Ca2Ni2GaC (space group Immm), (100) face, 6.0 Å slab; r²SCAN; electron work function 3.73 eV
Sr6Mg7H26 (space group C2/m), (010) face, a half layer of Mg2H16 termination above Sr6Mg5H10; r²SCAN; energy of filled surface states above the top of the valence band 0.10 eV; average surface stress (fxx + fyy)/2 (positive in tension) 0.9 N/m